DFT results

La4SbPSe2 in P2/m was studied in r²SCAN+rVV10, where its states at the Fermi level per eV per atom of its element (La 5d) equals 0.61, its states at the Fermi level per eV per atom of its element (La 4f) equals 0.11, its states at the Fermi level per eV per atom of its element (Sb 5s) equals 0.001, its states at the Fermi level per eV per atom of its element (Sb 5p) equals 0.096, its states at the Fermi level per eV per atom of its element (P 3p) equals 0.060 and its states at the Fermi level per eV per atom of its element (Se 4p) equals 0.058.
BaRhPdSn2 in I-4m2 was studied in r2SCAN, where its states at the Fermi level per eV per atom of its element (Ba 5d) equals 0.43, its states at the Fermi level per eV per atom of its element (Rh 4d) equals 0.93, its states at the Fermi level per eV per atom of its element (Pd 4d) equals 0.30, its states at the Fermi level per eV per atom of its element (Sn 5s) equals 0.054 and its states at the Fermi level per eV per atom of its element (Sn 5p) equals 0.56.
Within r²SCAN+rVV10, LaIrIn2Te in #123 is found to have a states at the Fermi level per eV per atom of its element (Te 5p) of 0.080.
HfPd2Au4 in #12 was studied in r2SCAN, where its states at the Fermi level per eV per atom of its element (Hf 5d) equals 0.80, its states at the Fermi level per eV per atom of its element (Pd 4d) equals 0.25 and its states at the Fermi level per eV per atom of its element (Au 5d) equals 0.090.
Within r2SCAN, La2RuZnC in #123 is found to have a states at the Fermi level per eV per atom of its element (La 5d) of 0.55, a states at the Fermi level per eV per atom of its element (La 4f) of 0.062, a states at the Fermi level per eV per atom of its element (Ru 4d) of 0.41, a states at the Fermi level per eV per atom of its element (Zn 3d) of 0.007 and a states at the Fermi level per eV per atom of its element (C 2p) of 0.079.
Within r²SCAN+rVV10, La6Bi2Sb3Te in #12 is found to have a states at the Fermi level per eV per atom of its element (Te 5s) of 0.001 and a states at the Fermi level per eV per atom of its element (Te 5p) of 0.038.
La2SbO2 in I4/mmm was studied in r2SCAN, where its states at the Fermi level per eV per atom of its element (La 5d) equals 0.062, its states at the Fermi level per eV per atom of its element (La 4f) equals 0.019, its states at the Fermi level per eV per atom of its element (Sb 5s) equals 0.013, its states at the Fermi level per eV per atom of its element (Sb 5p) equals 0.61 and its states at the Fermi level per eV per atom of its element (O 2p) equals 0.013.
Ti3Mo3B4 in Amm2 was studied in r2SCAN, where its states at the Fermi level per eV per atom of its element (Ti 3d) equals 0.52, its states at the Fermi level per eV per atom of its element (Mo 4d) equals 0.40 and its states at the Fermi level per eV per atom of its element (B 2p) equals 0.092.